příbramite (copper antimony diselenide) [Pnma] by optB86b-vdW => total magnetic moment 0.00 μB/formula unit
Ir2 Te2 Zr7 [Imm2] by DFT-r2SCAN => magnetic moment 0.00 μB/formula unit